First-principles data

[DFT-r2SCAN] Lu₂Ni₃B₆ (lutetium nickel boride) in Cmmm, No. 65: states at the Fermi level per eV per atom of its element (Lu 5d) = 0.43, states at the Fermi level per eV per atom of its element (Lu 4f) = 0.005, states at the Fermi level per eV per atom of its element (Ni 3d) = 0.56, states at the Fermi level per eV per atom of its element (B 2p) = 0.17